First-principles data

Within PBE+D3(BJ), monoclinic BiSb3Se2Te3S (Cm) is found to have a cell volume V of 581.8 Å³ and a number of atoms in the cell of 20.
KNaLi2Te2 (Pmma) was studied in DFT-PBEsol, where its cell volume V (12 atoms) equals 323.4 Å³.
Within DFT-PBEsol, tetragonal Co2TaSi2 (I4/mmm) is found to have a cell volume V (10 atoms) of 124.0 Å³ and a volume per atom of 12.40 Å³.
trigonal Rb2PtC2 (P-3m1) was studied in r²SCAN+rVV10, where its cell volume V equals 128.2 Å³ and its number of formula units Z equals 1.
K10Se4S (I4/m) was studied in r²SCAN+rVV10, where its cell volume V equals 1086 Å³ and its number of formula units Z equals 2.
Within PET-OMat-S (machine-learned potential), trigonal Cs2PuCl6 (P-3m1) is found to have a cell volume V (9 atoms) of 317.1 Å³ and a volume per atom of 35.23 Å³.
Within SevenNet-0+D3(BJ) (machine-learned potential), tetragonal LaScBi2Al4O12 (P-42m) is found to have a cell volume V of 209.0 Å³, a number of atoms in the cell of 20 and a volume per atom of 10.45 Å³.
hexagonal SiHCl3 (P6_3) was studied in r²SCAN+rVV10, where its cell volume V equals 248.5 Å³, its number of formula units Z equals 2 and its volume per atom equals 24.85 Å³.
tetragonal Ca2Cu3AlGe4 (P-4m2) was studied in DFT (r2SCAN), where its cell volume V (10 atoms) equals 176.7 Å³.
LiMgNdHg (F-43m) was studied in PET-OMat-S (machine-learned potential) (remark: not the ground state), where its cell volume V equals 388.1 Å³ and its number of atoms in the cell equals 16.
cubic SrPb3Se4 (Pm-3m) was studied in r²SCAN+rVV10, where its cell volume V equals 234.2 Å³ and its number of atoms in the cell equals 8.
Within hybrid DFT (HSE06), monoclinic Tl2Ti4(AsO4)(PO4)5 (C2) is found to have a cell volume V of 962.6 Å³ and a number of atoms in the cell of 72.
Within PET-MAD-S 1.6 (machine-learned potential), rhombohedral LiCa2AgCl6 (R3) is found to have a cell volume V (hexagonal axes) of 737.3 Å³ and a number of formula units Z of 3.
Within MACE-MPA-0+D3(BJ) (machine-learned potential), trigonal CdHgTe2 (P3m1) is found to have a cell volume V of 140.6 Å³ and a number of atoms in the cell of 4.
rhombohedral RhMn (R-3m) was studied in r²SCAN+rVV10 (remark: not the ground state; doubtful), where its cell volume V (hexagonal axes, 12 atoms) equals 145.0 Å³.
L12 NdPt3 was studied in DFT (r2SCAN), where its cell volume V equals 72.76 Å³, its number of formula units Z equals 1 and its volume per atom equals 18.19 Å³.